crystal & space group & method & result \\
\hline
Mo3NbSe7Te & P3m1, no. 156 & rev-vdW-DF2 & volume of the unit cell 256.7 Å³; number of formula units Z 1 \\
LaRu2Si2 & I4/mmm & LDA+U & volume of the unit cell (10 atoms) 170.3 Å³ \\
Cl6OsRb2 & I4/mmm, no. 139 & r2SCAN+rVV10 & volume of the unit cell 476.5 Å³; number of atoms in the cell 18 \\
Ba5O2Sb2 & C2/m, no. 12 & DFT (PBEsol) & volume of the unit cell 588.5 Å³; number of atoms in the cell 18 \\
Hf2N4Th & Pnma, no. 62 & HSE06 hybrid DFT & volume of the unit cell 367.9 Å³; number of formula units Z 4 \\
silver plumbite (Ag2PbO2) & C2/c, no. 15 & CHGNet 0.3.0 (machine-learned potential) & volume of the unit cell (20 atoms) 370.3 Å³; volume per atom 18.52 Å³ \\
PtYb & Pm-3m, no. 221 & TPSS & volume of the unit cell 38.71 Å³; number of atoms in the cell 2 \\
MnPd6Sn & P4/mmm, no. 123 & r2SCAN meta-GGA & volume of the unit cell 123.5 Å³; number of formula units Z 1 \\